First-principles data

HSE06 fit to orders gives LaBiFe2O6 (No. 146) (transition: Curie) a MFA Curie temperature from a fit to magnetic orderings calculated with HSE06 of 796 K, a Curie-Weiss temperature from HSE06 energy mapping of -888 K and a HSE06 spin-wave bandwidth from exchange constants fitted to magnetic orderings of 82 meV.